DFT results

CdMg$_{2}$Te$_{4}$Zn [P$\bar{4}$m2], 1.5 GPa | DFT (PBEsol) (remark: doubtful: two programs disagree under PBEsol) | birefringence (extraordinary less ordinary index) -0.045